{"compound": "ordered Mg0.75Cd0.25Se", "space_group": "P-43m", "method": "r²SCAN+rVV10", "conventional cell volume (8 atoms) [Å³]": 212.8}